Calculations on MoRh4Zn3 [P4/mmm] with DFT (r2SCAN) yield an occupation n_4d per Mo atom of 5.1, a barycentre of the filled part of the Mo 4d band referenced to the Fermi energy of -3.85 eV, an occupation n_4d per Rh atom of 8.5, a barycentre of the filled part of the Rh 4d band referenced to the Fermi energy of -2.99 eV, an occupation n_3d per Zn atom of 10 and a barycentre of the filled part of the Zn 3d band referenced to the Fermi energy of -7.39 eV.
Calculations on C15H6F4INO [P21] with r2SCAN+rVV10 yield an occupation n_2p per N atom of 3.3, a normalized first moment of the occupied N 2p projected density of states about the VBM of -4.30 eV, an occupation n_5p per I atom of 4.9, a normalized first moment of the occupied I 5p projected density of states about the VBM of -1.70 eV, an occupation n_2p per F atom of 5.1 and a normalized first moment of the occupied F 2p projected density of states about the VBM of -6.70 eV.
With r2SCAN+rVV10, we obtain for C22H30N2O12 [P-1] an occupation n_2p per C atom of 2.6, a normalized first moment of the occupied C 2p projected density of states about the VBM of -5.23 eV, an occupation n_1s per H atom of 0.6, a normalized first moment of the occupied H 1s projected density of states about the VBM of -6.08 eV, an occupation n_2p per O atom of 4.8 and a normalized first moment of the occupied O 2p projected density of states about the VBM of -3.82 eV.
With r2SCAN+U, we obtain for α1-chromium(II) diphosphate [C2/c] an occupation n_3d per Cr atom of 4.4, a normalized first moment of the occupied Cr 3d projected density of states about the VBM of -1.75 eV, an occupation n_3p per P atom of 1.0, a normalized first moment of the occupied P 3p projected density of states about the VBM of -7.82 eV, an occupation n_2p per O atom of 4.9 and a normalized first moment of the occupied O 2p projected density of states about the VBM of -5.71 eV.
With r2SCAN+rVV10, we obtain for NaLa4Se5 [I4/m] an occupation n_5d per La atom of 2.1, an occupation n_4f per La atom of 0.2, a barycentre of the filled part of the La 4f band referenced to the Fermi energy of -2.71 eV, an occupation n_4p per Se atom of 4.6 and a barycentre of the filled part of the Se 4p band referenced to the Fermi energy of -4.13 eV.
Calculations on K2Mn3O7 [P-1] with r2SCAN+U yield an occupation n_3p per K atom of 5.9, a normalized first moment of the occupied K 3p projected density of states about the VBM of -12.28 eV, an occupation n_3d per Mn atom of 4.8, a normalized first moment of the occupied Mn 3d projected density of states about the VBM of -4.03 eV, an occupation n_2p per O atom of 4.9 and a normalized first moment of the occupied O 2p projected density of states about the VBM of -2.93 eV.
With r2SCAN+rVV10, we obtain for C24H16N8O12 [P-1] an occupation n_2p per C atom of 2.6, a normalized first moment of the occupied C 2p projected density of states about the VBM of -5.19 eV, an occupation n_1s per H atom of 0.6, a normalized first moment of the occupied H 1s projected density of states about the VBM of -6.14 eV, an occupation n_2p per O atom of 4.5 and a normalized first moment of the occupied O 2p projected density of states about the VBM of -3.67 eV.
Calculations on C8H6Br2I3S6 [Cmcm] with r2SCAN+rVV10 yield an occupation n_2p per C atom of 3.0, an occupation n_1s per H atom of 0.6, a barycentre of the filled part of the H 1s band referenced to the Fermi energy of -6.69 eV, an occupation n_3p per S atom of 3.8, a barycentre of the filled part of the S 3p band referenced to the Fermi energy of -5.31 eV and an occupation n_5p per I atom of 5.2.
Calculations on Pd2GaAl2 [P-3m1] with DFT (r2SCAN) yield an occupation n_4d per Pd atom of 9.3, a barycentre of the filled part of the Pd 4d band referenced to the Fermi energy of -4.20 eV, an occupation n_4s per Ga atom of 1.1, a barycentre of the filled part of the Ga 4s band referenced to the Fermi energy of -7.19 eV, an occupation n_4p per Ga atom of 2.1 and a barycentre of the filled part of the Ga 4p band referenced to the Fermi energy of -3.99 eV.
With r2SCAN+U, we obtain for V(PO4)(OH) [P-1] an occupation n_3d per V atom of 2.9, a normalized first moment of the occupied V 3d projected density of states about the VBM of -3.53 eV, an occupation n_1s per H atom of 0.3, a normalized first moment of the occupied H 1s projected density of states about the VBM of -6.70 eV, an occupation n_3p per P atom of 1.0 and a normalized first moment of the occupied P 3p projected density of states about the VBM of -6.10 eV.
With r2SCAN+U, we obtain for Sr2Fe2F10·H2O [Cmce] an occupation n_3d per Fe atom of 5.5, a normalized first moment of the occupied Fe 3d projected density of states about the VBM of -5.08 eV, an occupation n_2p per O atom of 5.1, a normalized first moment of the occupied O 2p projected density of states about the VBM of -3.32 eV, an occupation n_1s per H atom of 0.3 and a normalized first moment of the occupied H 1s projected density of states about the VBM of -6.37 eV.
With r2SCAN+rVV10, we obtain for Dy(OH)2Cl [P21/m] an occupation n_3p per Cl atom of 5.5 and a normalized first moment of the occupied Cl 3p projected density of states about the VBM of -1.47 eV.